tetragonal NbCuZn₂ (space group P4/mmm) was studied in HSE, where its unit-cell volume (Z = 1) equals 58.11 Å³. Within PET-MAD-S 1.6 (machine-learned potential), cubic diamond (carbon) is found to have a unit-cell volume (8 atoms) of 44.98 Å³. triclinic Pa₂SnO₆ (space group P1̄) was studied in r²SCAN, where its unit-cell volume equals 259.6 Å³ and its number of atoms in the cell equals 18. Within GGA-PBE, tetragonal W₃MoS₁₂ (space group P4/mmm) is found to have a unit-cell volume of 408.2 Å³, a number of formula units Z of 1 and a volume per atom of 25.51 Å³. Within PET-OMat-S (machine-learned potential), Ni4N (space group Pm-3m) is found to have a unit-cell volume (Z = 1) of 51.54 Å³. monoclinic Tl₃ErBr₆ (space group C2) was studied in r2SCAN+rVV10, where its unit-cell volume equals 751.8 Å³ and its number of formula units Z equals 2. Mo8Pd (space group I4/mmm) was studied in r²SCAN, where its unit-cell volume (18 atoms) equals 281.8 Å³. Within GGA-PBEsol, AgScMnCl6 (space group P312) is found to have a unit-cell volume (Z = 1) of 203.9 Å³ and a volume per atom of 22.66 Å³. Within GGA-PBEsol, tetragonal LaPtSi (space group I4₁md) is found to have a unit-cell volume (12 atoms) of 259.1 Å³. Within GGA-PBEsol, tetragonal Fe₂NiAl₃ (space group P4/mmm) is found to have a unit-cell volume (6 atoms) of 69.25 Å³ and a volume per atom of 11.54 Å³. Within GGA-PBEsol, Mg2NiAu (space group Fm-3m) is found to have a unit-cell volume (Z = 4) of 247.3 Å³. Li2MnBr4 (space group Cmmm) was studied in r2SCAN+U, where its unit-cell volume equals 334.7 Å³ and its number of formula units Z equals 2.